At the DFT-PBE level, tetragonal Ta4GeTe2 (space group I4/mmm) shows a density of 11.70 g/cm³, an energy above competing phases of 174 meV/atom, a cohesive energy of 6.02 eV/atom and a states at Fermi level of 0.72 per eV per atom.
At the DFT-PBEsol level, ReC2 (space group P63/mmc) shows a volume of 9.4 Å³/atom.
According to r²SCAN+rVV10, beta-sulfuric anhydride (space group P21/c) has a calculated least direct gap of 6.09 eV.
At the PBEsol+U+V (U and V by linear response) level, α-ferrous sulphate (element: Fe) shows a band gap by PBEsol+U+V of 4.90 eV.
According to r²SCAN+rVV10, tetragonal La2H5 (space group P4/mmm) has a density of 5.35 g/cm³, an energy above competing phases of 6 meV/atom, a cohesive energy of 3.61 eV/atom and a states at Fermi level of 0.19 per eV per atom.
According to DFT (LDA), half-Heusler VFeSb has a calculated band gap of 0.28 eV.
At the DFT-r2SCAN level, tetragonal BaAg2O4 (space group I41/a) shows a net moment of 0.00 μB/atom.
At the DFT-r2SCAN level, tetragonal HfPd (space group P4/mmm) shows a volume of 18.2 Å³/atom.
At the r²SCAN+rVV10 level, rhombohedral RaSCl6 (space group R-3m) shows a volume of 25.7 Å³/atom.
At the DFT-r2SCAN level, BaHfSe3 (space group Pnma) shows a density of 6.55 g/cm³ and a cohesive energy of 5.10 eV/atom.
At the r²SCAN+rVV10 level, Rb2PdTe2 (space group Immm) shows a static permittivity of 9.2.
When ZrSi (B27, Pnma) is measured, the band gap is 0 eV (metallic, no gap). According to DFT-r2SCAN, CrB-type zirconium monosilicide has a calculated band gap of 0.00 eV.